Simulation summary

Al5NAs2P2 (R3m) by PET-OMat-S (machine-learned potential) -> conventional cell volume (hexagonal axes) 590.7 Å³, number of formula units Z 3
Mg19SbC2ON7S2 (P6_3/mmc, #194) by r2SCAN -> conventional cell volume 917.1 Å³, number of atoms in the cell 64
InAl2NAs2 (Immm, #71) by PET-OMAD-S (machine-learned potential) -> conventional cell volume (Z = 2) 190.0 Å³, volume per atom 15.84 Å³
Ba3HfGeO7 (I4mm, #107) by r2SCAN -> conventional cell volume (Z = 2) 354.8 Å³
LiNbIrGa (F-43m, #216) by PBEsol -> conventional cell volume 227.3 Å³, number of formula units Z 4
AlSe (C2/m) by r²SCAN+D3(BJ) (remark: doubtful) -> conventional cell volume 209.6 Å³, number of formula units Z 4, volume per atom 26.20 Å³
KScPuCl6 (P-31c, #163) by r²SCAN+U -> conventional cell volume (18 atoms) 560.7 Å³
Ga3O3(AsO4) (R3m, #160) by HSE06 -> conventional cell volume (hexagonal axes) 382.5 Å³, number of formula units Z 3
KAlSeS (C2) by HSE06 -> conventional cell volume (Z = 4) 470.0 Å³, volume per atom 29.38 Å³
Sc6P3TeSe2 (C2/m, #12) by r2SCAN -> conventional cell volume 489.6 Å³, number of atoms in the cell 24
AgCuIn2Se4 (I-42m, #121) by r2SCAN -> conventional cell volume 419.4 Å³, number of atoms in the cell 16
NaCa2NTe (Imma, #74) by HSE06+D3 -> conventional cell volume (20 atoms) 423.2 Å³
WMoO6 (P4mm, #99) by PBE -> conventional cell volume 115.5 Å³, number of formula units Z 1, volume per atom 14.44 Å³
Sr2TeSe (P4/mmm) by PBEsol -> conventional cell volume 132.6 Å³, number of formula units Z 1, volume per atom 33.16 Å³
zinc rhodium oxide (ZnRh2O4) (Fd-3m, #227) by r2SCAN -> conventional cell volume 618.8 Å³, number of atoms in the cell 56, volume per atom 11.05 Å³
CrSO4 (C2/c, #15) by PBE -> conventional cell volume 321.6 Å³, number of formula units Z 4, volume per atom 13.40 Å³
NaCuTe (P4/nmm) by r²SCAN+rVV10 -> conventional cell volume (6 atoms) 132.7 Å³, volume per atom 22.12 Å³
Ni3Fe (Pmmn) by PBE -> conventional cell volume (8 atoms) 88.84 Å³
Rb2MnBr4 (I4/mmm, #139) by r2SCAN (remark: not the ground state) -> conventional cell volume 485.6 Å³, number of atoms in the cell 14
3R-niobium disulfide by r²SCAN+D3(BJ) -> conventional cell volume (hexagonal axes) 174.9 Å³, number of atoms in the cell 9
SrCaZn4P4 (C2/m, #12) by PBEsol -> conventional cell volume (20 atoms) 384.3 Å³
cubic potassium hexabromotellurate by HSE06 -> conventional cell volume (36 atoms) 1285 Å³
K2NiF4-type barium orthostannate by r2SCAN -> conventional cell volume (14 atoms) 230.3 Å³
KSnP (P63mc) by r2SCAN -> conventional cell volume 177.6 Å³, number of atoms in the cell 6